We ran DFT-r2SCAN on LiTa3O8 (C2/c, monoclinic) (T = 300 K) and found that its median mean free path of heat carriers is 22 nm, its median group velocity vg of the heat carriers is 2.3 km/s and its median relaxation time τ of the heat carriers is 8.9 ps.
When NaOH (Pbcm) is calculated with DFT-HSE06, the calculated Eg^dir is 5.38 eV and the bandgap calculated with spin–orbit coupling (SOC) is 5.38 eV.
When P-3m1 Ge2Sb2Te5(0001) on R-3m MgB9N(10-11) is calculated with r2SCAN+rVV10 with HSE06 band edges, the hole barrier from Ge2Sb2Te5 into MgB9N is 1.04 eV and the electron barrier from MgB9N into Ge2Sb2Te5 is -0.977 eV.
We ran DFT-r2SCAN on Sc6C2ON2 (C2/m, monoclinic) and found that its stiffness matrix element C46 is -11.4 GPa.
When LaAgSnSe3 (P21/m) is calculated with r2SCAN+rVV10, the F_vib(50 K) is 18 meV atom⁻¹, the F_vib(100 K) is 11 meV atom⁻¹, the F_vib(200 K) is -18 meV atom⁻¹, the F_vib(298 K) is -59 meV atom⁻¹, the F_vib(600 K) is -229 meV atom⁻¹ and the F_vib(1000 K) is -514 meV atom⁻¹.
We ran DFT-r2SCAN on MgCdS2 (I-42d, tetragonal) and found that its stiffness matrix element C11 is 73.6 GPa, its stiffness matrix element C12 is 53.1 GPa, its stiffness matrix element C13 is 53.0 GPa, its stiffness matrix element C33 is 74.3 GPa, its stiffness matrix element C44 is 28.4 GPa and its stiffness matrix element C66 is 28.5 GPa.
We ran DFT-PBEsol on SrLaCo (001) (Cmcm, orthorhombic) (9.8 Å thick) and found that its specific surface energy is 0.6 J/m2.
We ran DFT-HSE06 on an aluminum atom occupying a zinc lattice site in MgZn7O8 (P3m1, trigonal) (Wyckoff 3d, x = 0.83, y = 0.17, z = 0.5) and found that its (0/+) level relative to the valence band maximum is 2.77 eV and its (0/+) level's depth below the conduction band minimum is 0.04 eV.